## NbVW<sub>6</sub> (space group #65)
DFT-r2SCAN results
optical absorption per unit volume of a small spherical particle in water between 400 and 700 nm: 11 μm²/μm³
optical absorption per unit volume of a small spherical particle in water between 700 and 1350 nm: 4.2 μm²/μm³

## Zr<sub>2</sub>NiZn (space group #123)
DFT-r2SCAN results
optical absorption per unit volume of a small spherical particle in water between 400 and 700 nm: 15 μm²/μm³
optical absorption per unit volume of a small spherical particle in water between 700 and 1350 nm: 5.7 μm²/μm³